* RuNi (space group R-3m): DFT-PBEsol frequency of the lowest Γ-point optical mode (negative values denote imaginary frequencies) 141.2 cm^-1, phonon resistivity ρph perpendicular to c at T = 300 K 10.23 μΩ-cm, ρc (phonon-limited, 300 K) 11.11 μΩ-cm, e-ph coupling constant 0.480, electronic mean free path at T = 300 K 5.078 nm
* rhombohedral BiSbTe₃ (space group R3m): MACE-MPA-0+D3(BJ) (machine-learned potential) frequency of the lowest Γ-point optical mode (negative values denote imaginary frequencies) 48.56 cm^-1
* trigonal AlBNP (space group P3m1): DFT-PBEsol frequency of the lowest Γ-point optical mode (negative values denote imaginary frequencies) 178.3 cm^-1
* rhombohedral Al₄C₃, (0001)-plane biaxial strain: -2.4%, cell clamped out of plane: DFT-PBEsol frequency of the lowest Γ-point optical mode (negative values denote imaginary frequencies) 164.2 cm^-1
* MgZnO2 (space group P4/mmm), +2.4% biaxial strain in the (110) plane: DFT-PBEsol frequency of the lowest Γ-point optical mode (negative values denote imaginary frequencies) 151.3 cm^-1, directionally averaged lattice thermal conductivity κL at 300 K 11.58 W m-1 K-1, κph(300 K) perpendicular to the c axis 12.15 W m-1 K-1, lattice thermal conductivity κL along c at 300 K 10.44 W m-1 K-1, mean phonon thermal conductivity κph at 300 K, excluding phonon-isotope scattering 11.79 W m-1 K-1
* tetragonal ordered Hf₀.₂₅Zr₀.₂₅Ti₀.₅N (space group P4mm): SevenNet-0 (machine-learned potential) frequency of the lowest Γ-point optical mode (negative values denote imaginary frequencies) 98.94 cm^-1
* tetragonal NbIrCo₂ (space group P4/mmm): DFT-PBEsol frequency of the lowest Γ-point optical mode (negative values denote imaginary frequencies) 151.7 cm^-1
* tetragonal Al₆P₅As (space group P4̄m2), under 2 GPa: DFT-PBEsol frequency of the lowest Γ-point optical mode (negative values denote imaginary frequencies) 75.03 cm^-1
* TiTa2NbC4 (space group I-4m2): DFT-PBEsol frequency of the lowest Γ-point optical mode (negative values denote imaginary frequencies) 154.6 cm^-1, phonon resistivity ρph perpendicular to c at T = 300 K 16.08 μΩ-cm, ρc (phonon-limited, 300 K) 19.17 μΩ-cm, e-ph coupling constant 0.630, electronic mean free path at T = 300 K 5.210 nm
* tetragonal Al₂BAs₃ (space group I4̄m2), -1.5% (110) biaxial strain: DFT-PBEsol frequency of the lowest Γ-point optical mode (negative values denote imaginary frequencies) 76.27 cm^-1, directionally averaged lattice thermal conductivity κL at 300 K 37.20 W m-1 K-1, κph(300 K) perpendicular to the c axis 43.95 W m-1 K-1, mean phonon thermal conductivity κph at 300 K, excluding phonon-isotope scattering 37.58 W m-1 K-1
* WMo2 (space group P-3m1), +3.6% biaxial strain in the (0001) plane: PET-OMat-S (machine-learned potential) frequency of the lowest Γ-point optical mode (negative values denote imaginary frequencies) 152.1 cm^-1
* Ga (space group Cmce): DFT-r2SCAN frequency of the lowest Γ-point optical mode (negative values denote imaginary frequencies) 70.08 cm^-1, e-ph coupling constant 0.367, electronic mean free path at T = 300 K 15.54 nm; vs measured: electron–phonon coupling constant 0.4 (by McMillan's formula, from Tc and Debye temperature, mu* = 0.1)
* cubic NaLi₂P (space group Fm3̄m): DFT-PBEsol frequency of the lowest Γ-point optical mode (negative values denote imaginary frequencies) 191.5 cm^-1, mean electronic dielectric constant ε∞ 6.934, directionally averaged lattice thermal conductivity κL at 300 K 2.632 W m-1 K-1, mean phonon thermal conductivity κph at 300 K, excluding phonon-isotope scattering 2.666 W m-1 K-1, static refractive index n(0) averaged over directions 2.633, double refraction (ne − no) 0.000
* Hf2CuAl (space group Fm-3m): PET-MAD-S 1.6 (machine-learned potential) frequency of the lowest Γ-point optical mode (negative values denote imaginary frequencies) 98.15 cm^-1
* hexagonal KSnP (space group P6₃mc), lattice fixed to that of KSnAs: DFT-PBEsol frequency of the lowest Γ-point optical mode (negative values denote imaginary frequencies) 33.05 cm^-1
* CaZn5 (space group P6/mmm): DFT-PBEsol frequency of the lowest Γ-point optical mode (negative values denote imaginary frequencies) 75.35 cm^-1
* trigonal ordered Hf₀.₅Zr₀.₅S₁.₅Se₀.₅ (space group P3m1), +2% [0001] uniaxial strain, lateral dimensions fixed: PBE+D3(BJ) frequency of the lowest Γ-point optical mode (negative values denote imaginary frequencies) 23.99 cm^-1
* wurtzite BP (space group P63mc), at 1.5 GPa: DFT-PBEsol frequency of the lowest Γ-point optical mode (negative values denote imaginary frequencies) 209.0 cm^-1, directionally averaged lattice thermal conductivity κL at 300 K 462.0 W m-1 K-1, κph(300 K) perpendicular to the c axis 495.0 W m-1 K-1, lattice thermal conductivity κL along c at 300 K 395.9 W m-1 K-1, mean phonon thermal conductivity κph at 300 K, excluding phonon-isotope scattering 506.5 W m-1 K-1; vs measured: BP (cubic, F-43m) at ambient pressure: thermal conductivity 500 W/(m K) (298 K)
* trigonal YOF, under 2.5 GPa: SevenNet-0 (machine-learned potential) frequency of the lowest Γ-point optical mode (negative values denote imaginary frequencies) 128.5 cm^-1
* tetragonal TaHfWC₃ (space group I4mm): PET-OMAD-S (machine-learned potential) frequency of the lowest Γ-point optical mode (negative values denote imaginary frequencies) 85.92 cm^-1
* tetragonal WRuRhAl (space group P4mm): DFT-PBEsol frequency of the lowest Γ-point optical mode (negative values denote imaginary frequencies) 137.9 cm^-1
* Al2AsSb (space group P-4m2), -1% biaxial strain in the (001) plane: PBEsol+SOC frequency of the lowest Γ-point optical mode (negative values denote imaginary frequencies) 71.73 cm^-1
* tetragonal Y₂NiSiO₆ (space group P4/mmm): PET-OMat-S (machine-learned potential) frequency of the lowest Γ-point optical mode (negative values denote imaginary frequencies) -129.6 cm^-1
* HfO2 (space group P42/nmc), at 2 GPa: DFT-PBE frequency of the lowest Γ-point optical mode (negative values denote imaginary frequencies) 61.97 cm^-1, mean electronic dielectric constant ε∞ 5.035, static refractive index n(0) averaged over directions 2.244, double refraction (ne − no) -0.112; vs measured: HfO2 (phase not stated) at ambient pressure: electronic permittivity 4 (from refractive index squared), refractive index 1.95 (infrared)